First-principles data

At the AM05 level, Ir2MnGe (Fm-3m) (remark: another spin order may be lower) shows a net moment per formula unit of 4.96 μB.